DFT results

SCAN run on triclinic Cs2In2(Te4O10)(TeO3)2 (space group P-1) finished: lattice parameter a = 5.821 angstrom, unit cell dimension b = 7.793 angstrom, c-axis lattice parameter = 11.332 angstrom, unit-cell parameter α = 79.29 degrees, unit-cell angle β = 89.42 degrees, γ = 69.72 degrees
r2SCAN meta-GGA run on hexagonal YF3 (space group P6_3/mmc) (remark: elastically unstable) finished: elastic stiffness constant C11 = 149 GPa, elastic stiffness constant C12 = 196 GPa, elastic stiffness constant C13 = 70.6 GPa, elastic stiffness constant C33 = 315 GPa, elastic stiffness constant C44 = 33.9 GPa